Computed values

brannerite-type V2ZnO6 in No. 12, Ni_Zn center, in the growth regime where the defect forms most readily
functional: r2SCAN with HSE06 band edges
defect formation energy ΔH_D,q (q = +1, E_F = E_V): -0.97 eV
defect formation energy ΔH_D,q (q = 0, E_F = E_V): 0.11 eV
defect formation energy ΔH_D,q (q = -1, E_F = E_V): 3.34 eV

CuYBaTe3 in No. 63, Y_Ba center, in the growth regime where the defect forms most readily
functional: r2SCAN+rVV10 with HSE06 band edges
defect formation energy ΔH_D,q (q = +1, E_F = E_V): 0.36 eV
defect formation energy ΔH_D,q (q = 0, E_F = E_V): 1.49 eV

In2AgPSe2 in No. 119, Sn_In center, in the growth regime where the defect forms most readily
functional: r2SCAN+rVV10 with HSE06 band edges
defect formation energy ΔH_D,q (q = +1, E_F = E_V): 0.12 eV
defect formation energy ΔH_D,q (q = 0, E_F = E_V): 0.96 eV
defect formation energy ΔH_D,q (q = -1, E_F = E_V): 2.38 eV

beta-Bi2O3, Cl_O center, Wyckoff site 8e at 0.18, 0.21, 0.55, growth conditions giving the lowest defect formation energy
functional: r2SCAN with HSE06 band edges
defect formation energy ΔH_D,q (q = +1, E_F = E_V): -1.17 eV
defect formation energy ΔH_D,q (q = 0, E_F = E_V): 1.50 eV

Pt3Rb2S4 in No. 69, H_i center, in the growth regime where the defect forms most readily
functional: r2SCAN+rVV10 with HSE06 band edges
defect formation energy ΔH_D,q (q = +1, E_F = E_V): 0.77 eV
defect formation energy ΔH_D,q (q = 0, E_F = E_V): 2.27 eV
defect formation energy ΔH_D,q (q = -1, E_F = E_V): 4.55 eV

InSeO4H in No. 2, Cl_O center, 2i, frac. coords. 0.35 0.88 0.31, growth conditions minimizing the defect's E_form
functional: r2SCAN with HSE06 band edges
defect formation energy ΔH_D,q (q = +1, E_F = E_V): -0.93 eV
defect formation energy ΔH_D,q (q = 0, E_F = E_V): 2.22 eV
defect formation energy ΔH_D,q (q = -1, E_F = E_V): 5.43 eV

ilmenite-type VCuO3 in No. 148, Vac_O center, in the growth regime where the defect forms most readily
functional: r2SCAN with HSE06 band edges
remark: further charges may be stable
defect formation energy ΔH_D,q (q = +2, E_F = E_V): 0.16 eV
defect formation energy ΔH_D,q (q = +1, E_F = E_V): 1.04 eV

Ga2InAs3 in No. 9, As_In center, in the growth regime where the defect forms most readily
functional: r2SCAN+rVV10 with HSE06 band edges
defect formation energy ΔH_D,q (q = +2, E_F = E_V): 0.71 eV
defect formation energy ΔH_D,q (q = +1, E_F = E_V): 0.99 eV
defect formation energy ΔH_D,q (q = 0, E_F = E_V): 1.66 eV
defect formation energy ΔH_D,q (q = -1, E_F = E_V): 3.20 eV

α-BeCl2 in Ibam, Mg on Be's site, in the growth that favours it most
functional: r2SCAN+rVV10 with HSE06 band edges
defect formation energy ΔH_D,q (q = +1, E_F = E_V): -0.42 eV
defect formation energy ΔH_D,q (q = 0, E_F = E_V): 0.76 eV
defect formation energy ΔH_D,q (q = -1, E_F = E_V): 8.30 eV
defect formation energy ΔH_D,q (q = -2, E_F = E_V): 16.55 eV

PdLaSbO6 in No. 149, Pd_Sb center, host decomposition products as atomic reservoirs
functional: r2SCAN with HSE06 band edges
defect formation energy ΔH_D,q (q = -1, E_F = E_V): 3.07 eV

Zn2TeSe in R3m, F on Se's site, in the growth that favours it most
functional: r2SCAN+rVV10 with HSE06 band edges
defect formation energy ΔH_D,q (q = +1, E_F = E_V): 0.62 eV
defect formation energy ΔH_D,q (q = -1, E_F = E_V): 2.88 eV

c-BP, Si_B center, in the growth regime where the defect forms most readily
functional: r2SCAN with HSE06 band edges
remark: further charges may be stable
defect formation energy ΔH_D,q (q = +1, E_F = E_V): 0.39 eV
defect formation energy ΔH_D,q (q = 0, E_F = E_V): 2.30 eV

zinc-blende MgTe, Sc_Mg center, in the growth regime where the defect forms most readily
functional: r2SCAN+rVV10 with HSE06 band edges
defect formation energy ΔH_D,q (q = +1, E_F = E_V): -1.08 eV
defect formation energy ΔH_D,q (q = 0, E_F = E_V): 1.39 eV
defect formation energy ΔH_D,q (q = -1, E_F = E_V): 4.92 eV
defect formation energy ΔH_D,q (q = -2, E_F = E_V): 8.49 eV

PtS2 in No. 166, N_S center, in the growth regime where the defect forms most readily
functional: r2SCAN+rVV10 with HSE06 band edges
defect formation energy ΔH_D,q (q = +1, E_F = E_V): 3.70 eV
defect formation energy ΔH_D,q (q = 0, E_F = E_V): 3.80 eV
defect formation energy ΔH_D,q (q = -1, E_F = E_V): 5.36 eV

SrCuSb in P63/mmc, Sn on Sb's site, in the growth that favours it most
functional: r2SCAN+rVV10 with HSE06 band edges
defect formation energy ΔH_D,q (q = 0, E_F = E_V): 0.09 eV
defect formation energy ΔH_D,q (q = -1, E_F = E_V): 0.10 eV

MgSb2O4 in P42/mbc, F on O's site, site 8h at 0.13 0.4 0, in the growth that favours it most
functional: r2SCAN with HSE06 band edges
defect formation energy ΔH_D,q (q = +1, E_F = E_V): -1.56 eV
defect formation energy ΔH_D,q (q = 0, E_F = E_V): 1.37 eV
defect formation energy ΔH_D,q (q = -1, E_F = E_V): 4.59 eV